{"formula": "ordered Rb0.5K0.5CaSb", "sg": "#99", "xc": "DFT-PBEsol", "unit cell volume [Å³]": 233.6, "number of atoms in the cell": 6}
{"formula": "CsBeBrCl2", "sg": "Cc", "xc": "r²SCAN+D3(BJ)", "unit cell volume [Å³]": 587.9, "number of atoms in the cell": 20}
{"formula": "ZnAlCl4", "sg": "#2", "xc": "HSE06+D3(BJ)", "unit cell volume (Z = 2) [Å³]": 306.1}
{"formula": "ordered CaAs0.25P1.75", "sg": "#8", "xc": "optB88-vdW", "unit cell volume [Å³]": 501.6, "number of atoms in the cell": 24}
{"formula": "KInTe2", "sg": "#140", "xc": "r²SCAN+rVV10", "unit cell volume [Å³]": 542.6, "number of formula units Z": 4, "volume per atom [Å³]": 33.91}
{"formula": "Fe2CoRh6", "sg": "#69", "xc": "DFT-r2SCAN", "unit cell volume [Å³]": 477.0, "number of atoms in the cell": 36}
{"formula": "hafnium triselenide", "sg": "#11", "xc": "r²SCAN+D3(BJ)", "unit cell volume (8 atoms) [Å³]": 187.5}
{"formula": "MgCd3Te4", "sg": "#160", "xc": "DFT-HSE06", "unit cell volume (hexagonal axes) [Å³]": 837.8, "number of formula units Z": 3, "volume per atom [Å³]": 34.91}
{"formula": "hafnium(IV) telluride", "sg": "#186", "xc": "PBE+D3(BJ)", "unit cell volume (6 atoms) [Å³]": 174.9, "volume per atom [Å³]": 29.15}
{"formula": "Hf2CTe", "sg": "#166", "xc": "DFT-PBEsol", "unit cell volume (hexagonal axes) [Å³]": 207.8, "number of atoms in the cell": 12, "volume per atom [Å³]": 17.32}
{"formula": "Ti2TaCo3", "sg": "#123", "xc": "r²SCAN+rVV10", "unit cell volume [Å³]": 78.04, "number of atoms in the cell": 6}
{"formula": "Cu2MnTiS2Se2", "sg": "#42", "xc": "DFT-PBEsol", "remark": "not the ground state", "unit cell volume [Å³]": 638.9, "number of atoms in the cell": 32}
{"formula": "Ca2Ni3Sn5", "sg": "#36", "xc": "DFT-r2SCAN", "unit cell volume [Å³]": 809.6, "number of atoms in the cell": 40}
{"formula": "NiAgGaAl", "sg": "F-43m", "xc": "r²SCAN+rVV10", "unit cell volume (Z = 4) [Å³]": 220.9}
{"formula": "lead hafnium oxide", "sg": "#46", "xc": "DFT-r2SCAN", "unit cell volume (20 atoms) [Å³]": 300.8}
{"formula": "ScCuZnP2", "sg": "#164", "xc": "DFT-r2SCAN", "unit cell volume [Å³]": 163.5, "number of formula units Z": 2}